Computed values

Calculations on Sr3Nb2O7 (space group I4/mmm) with hybrid DFT (HSE06) yield a calculated band gap of 0.00 eV.